First-principles data

Within r2SCAN with HSE06 band edges, N on O's site in KBaYSi2O7 in P21/c (site 4e at 0.18 0.7 0.76) (remark: further charges may be stable) is found to have a zero-phonon energy for electron capture at a centre of charge 0 of 3.80 eV, an E_rel (e⁻ capture at q = 0) of 1.34 eV, a mean phonon energy ħω for electron capture at q = 0 of 80 meV, a S (Huang–Rhys, lower bound) for e⁻ capture at q = 0 of 16.6 and a luminescence peak if a centre of charge 0 captures an electron radiatively of 2.46 eV.